First-principles data

Formula, Symmetry, Theory, Remark, Result
CdZn4Te5, I-4m2, PBE, -, unit cell volume (20 atoms) 630.4 Å³; volume per atom 31.52 Å³
In4Al2As3Bi3, P3m1, PBEsol, -, unit cell volume (Z = 1) 369.4 Å³; volume per atom 30.79 Å³
LaMgPtGe2, I-4m2, PET-OMat-S (machine-learned potential), -, unit-cell volume (Z = 2) 203.9 Å³
MgPbGe2N4, Cm, PBE, -, cell volume (Z = 2) 230.1 Å³
Ba3La4O9, R3, HSE06, -, "unit cell volume (hexagonal axes, 48 atoms) 941.3 Å³"
Ca4LaGa5, P4/mmm, r2SCAN, -, conventional cell volume 248.0 Å³; number of atoms in the cell 10
diamond (carbon), -, MS2, -, volume of the unit cell 44.80 Å³; number of atoms in the cell 8
PdNi7Si8, Cm, GFN1-xTB (tight binding), doubtful: it relaxed to a cell whose proportions differ from the given one's by over 8%, volume of the conventional unit cell (32 atoms) 453.9 Å³